DFT results

Co₈N (Fm3̄m) was studied in DFT-PBEsol, where its V/N equals 9.9 Å3/atom.
Within DFT-r2SCAN, TiCo₆Al₅ (Cmmm) is found to have a shortest Co–Al bond length of 2.47 Å and a shortest Ti–Co bond length of 2.48 Å.
Cs2Li4BiSb (Pmm2) was studied in MACE-MPA-0 (machine-learned potential), where its wavenumber of the lowest-lying optical phonon at the Brillouin zone centre (negative if imaginary) equals 32.34 cm⁻¹.
CdFe₂SiP (I4mm) was studied in DFT-PBEsol, where its formation enthalpy equals -0.31 eV atom⁻¹.